Simulation summary

orthorhombic perovskite BaHfS3 was studied in r²SCAN, where its bulk elastic modulus equals 80 GPa.